We ran r²SCAN on GdIrGe(101) [#62] and found that its surface formation energy is 1.13 J/m2. We ran r2SCAN+rVV10 on P63/mmc La(0001) on C2/c Lu2SiO5(10-1) and found that its shortest film–substrate distance is 2.43 Å and its interfacial dipole energy is 0.0873 eV. When Pt5CdSi [P4/mmm] is calculated with SG4, the electronic DOS in a window of about ±0.2 eV centered on the Fermi energy is 0.631 states/eV per atom, the G$_{Hill}$ is 71.36 GPa, the aggregate Young's modulus Y (VRH) is 193.8 GPa, the C$_{11}$ is 299.2 GPa, the C$_{12}$ is 216.4 GPa and the C$_{13}$ is 178.4 GPa. We ran r2SCAN+rVV10 on Th2CdZnAs2N2 [R-3m] and found that its E$_{f}$ is -1.28 eV per atom. We ran r²SCAN on BaLaNi$_{2}$As$_{2}$ [#164] and found that its main component V$_{zz}$ of the EFG tensor at Ba is -12.7 ×10²¹ V/m², its barium electric field gradient (EFG) asymmetry parameter is 0.00, its Ba quadrupolar coupling magnitude is 72.7 MHz, its highest pure quadrupole resonance frequency of barium is 36.3 MHz, its main component V$_{zz}$ of the EFG tensor at La is -4.06 ×10²¹ V/m² and its lanthanum electric field gradient (EFG) asymmetry parameter is 0.00. We ran evGW@r2SCAN on ZnHgSSe [#156] and found that its calculated direct band gap is 1.351 eV. We ran r2SCAN with HSE06 band edges on H$_{\mathrm{i}}$ in AuInS [#14] (remark: further charges may be stable) and found that its 0–0 transition energy for hole capture starting from charge state -1 is 1.21 eV, its relaxation energy E$_{rel}$ (hole capture, initial charge -1) is 0.19 eV, its average vibrational quantum for hole capture by a center of charge -1 is 30 meV, its classical barrier ΔE$_{b}$ for non-radiative hole capture in the -1 charge state is 1.34 eV, its emission maximum assuming radiative hole capture by a center of charge -1 is 1.02 eV and its emission FWHM at room temperature for hole capture in charge state -1 is 0.25 eV. When Ca$_{5}$Ge$_{3}$(001) [#140] (half a layer of Ge termination above 2 Ca) is calculated with r²SCAN, the vertical relaxation of surface germanium (negative towards the centre of the slab) is -0.58 Å. When HfNiGa [#190] is calculated with r²SCAN, the Ni–Ga nearest-neighbor distance is 2.45 Å and the Hf–Ni nearest-neighbor distance is 2.64 Å. When Zr$_{4}$SiC$_{2}$Sb [#187] is calculated with r²SCAN, the reflectance at 450 nm is 47 %, the reflectance at 550 nm is 48 %, the reflectance at 633 nm is 50 % and the reflectance at 650 nm is 51 %. We ran r2SCAN+rVV10 on Nb$_{8}$Co [#69] (at 4 GPa) and found that its electronic DOS in a window of about ±0.2 eV centered on the Fermi energy is 0.975 states/eV per atom, its spin polarisation near the Fermi level is 5.14 % and its largest local spin magnetic moment μ$_{spin}$ is 1.405 Bohr magnetons. We ran r2SCAN+rVV10 on Cu$_{2}$CdGeTe$_{3}$Se [#8] and found that its bulk modulus is 57 GPa. We ran HSE06 on Cs$_{2}$NaWCl$_{6}$ [#225] and found that its calculated band gap is 3.15 eV. We ran r²SCAN on SrPd$_{3}$Ge$_{2}$ [#74] and found that its modulus of rigidity is 40.1 GPa, its Young's modulus (Y) is 107 GPa, its Poisson's ratio ν is 0.33, its mass per unit volume is 8.18 g/cm^3, its bulk modulus is 104 GPa and its universal elastic anisotropy index is 0.12. We ran r²SCAN on Sc2Zr [C2/m] (remark: metallic, and in good metals electrons carry most of the heat) and found that its B/G is 1.71, its longitudinal elastic wave velocity (v$_{l}$) is 5.38 km/s, its transverse wave speed c$_{T}$ is 3.08 km/s, its Debye sound velocity v$_{D}$ is 3.43 km/s, its θ$_{Debye}$ is 352 K and its κ$_{L}$,min is 0.77 W/(m·K). We ran r2SCAN+rVV10 on B1 scandium monoantimonide and found that its elastic stiffness constant C$_{11}$ is 168 GPa, its elastic stiffness constant C$_{12}$ is 25.0 GPa and its elastic stiffness constant C$_{44}$ is 29.1 GPa. We ran r²SCAN on Tb$_{2}$Cr$_{2}$C$_{3}$ [#12] (remark: 4f levels left out) and found that its calculated band gap is 0.00 eV. When Cd$_{7}$S$_{6}$Se [#160] is calculated with r²SCAN, the length of lattice vector a is 4.181 Å, the unit-cell parameter c is 71.74 Å, the mass per unit volume is 4.854 g/cm^3 and the average nearest-neighbor distance ⟨d$_{NN}$⟩ is 2.551 Å. We ran r²SCAN on MnSnSb(010) [#69] (half a layer of Sb termination above Sn) and found that its vertical relaxation of surface antimony (negative towards the centre of the slab) is -0.24 Å. When Cr on In's site in Ba2In2O5 [Ima2] (site 4b at 0.25 0.56 0.03) is calculated with r2SCAN with HSE06 band edges (remark: further charges may be stable), the (2+/3+) charge transition level above the VBM is 0.18 eV, the (2+/3+) charge transition level below the CBM is 2.00 eV, the (+/2+) charge transition level above the VBM is 1.22 eV and the (+/2+) charge transition level below the CBM is 0.97 eV. We ran r²SCAN on MgIn$_{4}$Sn [#187] and found that its plasma energy ħω_p is 8.51 eV, its √⟨v_F²⟩ is 12.3 ×10⁵ m/s, its resistivity–mean free path product (ρλ) is 8.86 ×10⁻¹⁶ Ω m², its minimum plasma frequency is 8.47 eV, its maximum plasma frequency is 8.58 eV and its resistivity–mean free path product along the best axis is 8.76 ×10⁻¹⁶ Ω m². When Hf4InSnB2 [P-6m2] is calculated with r²SCAN, the Sn 5s orbital occupancy per atom is 1.4, the Sn 5s-band center vs. E$_{F}$ (occupied states) is -7.24 eV, the Sn 5p orbital occupancy per atom is 2.8, the Sn 5p-band center vs. E$_{F}$ (occupied states) is -2.58 eV, the B 2p orbital occupancy per atom is 2.7 and the B 2p-band center vs. E$_{F}$ (occupied states) is -1.86 eV. When a-Ge$_{48}$Si$_{12}$Se$_{40}$ (at.%) is calculated with r²SCAN (remark: a learned potential made the glass), the ε(0) is 18.359. When amorphous Si58Al42 oxynitride with 55% N is calculated with r2SCAN+rVV10 (remark: a learned potential made the glass), the dens. is 2.93 g/cm^3.